formula; symmetry; method; remark; resistivity from phonons at 300 K (in the basal plane) [μΩ cm]; resistivity from phonons at 300 K (along c) [μΩ cm]; electron-phonon coupling constant λ; electrons' mean free path at 300 K [nm]
Ti6CSb2; P-62m, No. 189; DFT-PBEsol; doubtful; 244.8; 68.11; 0.603; 1.998